Computed values

Calculations on CsLaP₄O₁₂ in No. 4 with r²SCAN yield a mean longitudinal polar phonon of 41 meV. With r²SCAN, we obtain for La₃AgGeS₇ in No. 173 a mean longitudinal polar phonon of 32 meV. Calculations on chalcopyrite ZnSnP₂ in No. 122 with r²SCAN yield a mean longitudinal polar phonon of 42 meV. Calculations on SrCaMgP₂ in No. 36 with r2SCAN+rVV10 and r2SCAN yield a mean longitudinal polar phonon of 36 meV. Calculations on LiLaTiO₄ in No. 129 with r²SCAN yield a mean longitudinal polar phonon of 76 meV. With r²SCAN, we obtain for half-Heusler ZrNiGe in F-43m a mean longitudinal polar phonon of 34 meV.